Within HSE06 hybrid DFT, the fluorine interstitial at the interface between In0.5Ga0.5P and the GaAs(001) substrate (1.56×10¹⁴ per cm²) is found to have a segregation energy (from the interior of GaAs) of -0.25 eV, a segregation energy (from the interior of In0.5Ga0.5P) of -0.27 eV and a partition energy (inside In0.5Ga0.5P less inside GaAs) of 0.02 eV.
ZnCs2O2 in Ibam, No. 72 was studied in HSEsol, where its theoretical least direct gap equals 3.54 eV, its density equals 5.55 g/cm³ and its energy above competing phases equals 28 meV/atom.
BaMgGe in P4/nmm was studied in HSE06+SOC, where its undoped Seebeck coefficient (a, 300 K) equals 17 μV/K, its undoped Seebeck coefficient (a, 600 K) equals 32 μV/K, its undoped Seebeck coefficient (a, 900 K) equals 41 μV/K, its undoped Seebeck coefficient (c, 300 K) equals -8 μV/K, its undoped Seebeck coefficient (c, 600 K) equals -18 μV/K and its undoped Seebeck coefficient (c, 900 K) equals -32 μV/K.
Within r2SCAN meta-GGA, SnMn2S4 in Cmmm, No. 65 is found to have a bulk over shear modulus of 1.61, a longitudinal sound speed of 5.07 km/s, a transverse sound speed of 2.96 km/s, a mean sound speed of 3.28 km/s, a Debye temperature of 359 K and a minimum lattice thermal conductivity of 0.83 W/(m K).